formula	symmetry	theory	magnitude of the Ta quadrupole coupling constant [MHz]	max. NQR freq. (Ta) [MHz]	electric field gradient (EFG) Vzz at fluorine nuclei [×10²¹ V/m²]	asymmetry parameter of the electric field gradient at F
InTaF₆	R3̄m, no. 166	r2SCAN	341	73.1	4.04	0.39